Computed values

At the r²SCAN+rVV10 level, C4H6N2O3 [P2_12_12_1] shows a unit cell volume (Z = 4) of 528.0 Å³.
According to PBEsol, K2ZrTaO6 [Fm-3m] has a unit cell volume (40 atoms) of 542.1 Å³.
According to r²SCAN-L, Pb2ZnSe2Te [P-3m1] has a conventional cell volume of 164.9 Å³, a number of formula units Z of 1 and a volume per atom of 27.48 Å³.
At the r²SCAN+rVV10 level, Ti3VS8 [R-3m] shows a unit cell volume (hexagonal axes, 36 atoms) of 699.5 Å³ and a volume per atom of 19.43 Å³.
At the r²SCAN+U level, Mn3Nb6O11 [P-3m1] shows a cell volume (20 atoms) of 245.2 Å³.
At the SevenNet-0 (machine-learned potential) level, In3Ga2As2P3 [R3m] shows a volume of the conventional unit cell (hexagonal axes) of 761.2 Å³ and a number of atoms in the cell of 30.
According to r²SCAN+rVV10, GeOsSe [P2_1/c] has a unit cell volume (Z = 4) of 207.7 Å³.
According to r2SCAN, Ru5Rh [Cm] has a cell volume V (12 atoms) of 162.2 Å³ and a volume per atom of 13.52 Å³.
According to r²SCAN+rVV10, Cs3Y3PuS8 [R-3m] has a unit cell volume (hexagonal axes, Z = 3) of 1368 Å³ and a volume per atom of 30.40 Å³.
At the HSE06 level, Ba2MgCu [R3m] shows a unit cell volume (hexagonal axes) of 518.0 Å³, a number of atoms in the cell of 12 and a volume per atom of 43.16 Å³.
According to MACE-MPA-0 (machine-learned potential), Ta2TiAl9 [Fmmm] has a unit cell volume of 737.3 Å³ and a number of formula units Z of 4.
At the MACE-MPA-0+D3(BJ) (machine-learned potential) level, silver diphosphide [P2_1/c] shows a unit cell volume (12 atoms) of 214.9 Å³.
At the HSE06+D3 level, (C5H6N5)2Cl2·H2O [P2/c] shows a cell volume V of 744.4 Å³, a number of formula units Z of 2 and a volume per atom of 10.06 Å³.
At the PET-OMat-S (machine-learned potential) level, clausthalite (lead selenide) shows a unit cell volume of 240.3 Å³ and a number of formula units Z of 4.
According to SevenNet-l3i5 (machine-learned potential), Cu2MnGeS2Te2 [C2] has a cell volume of 374.8 Å³, a number of formula units Z of 2 and a volume per atom of 23.43 Å³.
According to N12-SX, RbK3Na2As2 [P3m1] has a cell volume of 260.4 Å³, a number of formula units Z of 1 and a volume per atom of 32.54 Å³.
At the PET-OMat-S (machine-learned potential) level, Sn3Si4C5Ge2 [Cm] shows a conventional cell volume (28 atoms) of 439.6 Å³ and a volume per atom of 15.70 Å³.
At the HISS level, Ga3AlP3Sb [R3m] shows a unit cell volume (hexagonal axes, 24 atoms) of 528.2 Å³.
At the r2SCAN level, PuMgRuRh [F-43m] shows a volume of the conventional unit cell of 275.5 Å³, a number of atoms in the cell of 16 and a volume per atom of 17.22 Å³.
According to PET-OMAD-S (machine-learned potential), GaBSb2 [R3m] has a conventional cell volume (hexagonal axes) of 273.3 Å³, a number of atoms in the cell of 12 and a volume per atom of 22.77 Å³.
According to r²SCAN+U, alpha-MnMoO4-type chromium vanadate has a conventional cell volume (Z = 8) of 564.5 Å³.
According to AM05, manganese disulfide [Pa-3] has a cell volume of 161.4 Å³, a number of atoms in the cell of 12 and a volume per atom of 13.45 Å³.
According to HSE06, Ti6RuRh [I4/mmm] has a unit cell volume of 250.6 Å³ and a number of atoms in the cell of 16.
According to r²SCAN+rVV10, Sn4GeTe4Se [R3m] has a cell volume (hexagonal axes) of 899.7 Å³ and a number of atoms in the cell of 30.